Simulation summary

According to r²SCAN with HSE06 band edges, F vacancy in Cs2BeF4 [P21/c] (site 4e at 0.03 0.66 0.42, in the growth that favours it most) has a formation energy in the +1 charge state with the Fermi level at the valence band maximum of -5.78 eV, a formation energy in the 0 charge state with the Fermi level at the valence band maximum of 1.28 eV and a formation energy in the -1 charge state with the Fermi level at the valence band maximum of 9.63 eV.

According to r²SCAN+rVV10, amorphous titanium aluminum niobium oxide (Al/(Ti+Al+Nb) = 0.31, Nb/(Ti+Al+Nb) = 0.18) (remark: a learned potential made the glass) has a harmonic heat capacity at 500 K of 0.786 J g⁻¹ K⁻¹ and a harmonic heat capacity at 600 K of 0.820 J g⁻¹ K⁻¹.